Simulation summary

| compound | symmetry | functional | remark | result |
|---|---|---|---|---|
| Ba4Cu2S3 | P-3m1 | GGA-PBEsol | - | total magnetic moment 0.00 μB per formula unit |
| H1 Li1 O1 | P4/nmm | rev-vdW-DF2 | - | total magnetic moment 0.00 μB/formula unit |
| Al1 H4 N1 Na4 | P3m1 | r2SCAN+rVV10 | - | net magnetic moment 0.00 μB/formula unit |
| potassium copper tantalum oxide K2CuTaO4 | P4/mmm | r²SCAN | - | total spin moment 0.00 μB per formula unit |
| B1 Bi3 O6 | R-3 | r²SCAN | - | total magnetic moment per formula unit 0.00 μB |
| La(CN2)F | Cmcm | r²SCAN | - | total magnetic moment 0.00 μB per formula unit |
| Tl2PdCr2S6 | C2/m | r²SCAN | - | total magnetic moment 0.00 μB per formula unit |
| BiCu8Ga7O16 | P1 | r²SCAN | - | magnetic moment per formula unit 0.00 μB |
| CdCl2-type CoCl2 | - | rev-vdW-DF2 | other calculations of this phase find no net moment | total magnetic moment 3.0 μB/formula unit |
| H2 Li1 O4 Os1 | Fdd2 | r²SCAN | - | net magnetic moment 0.00 μB per formula unit |
| NdYSc2O6 | P42mc | r²SCAN | 4f moments left out | magnetic moment 0.00 μB per formula unit |
| Cr2Co5Ni4 | C2/m | r²SCAN | - | magnetic moment per formula unit 10.7 μB |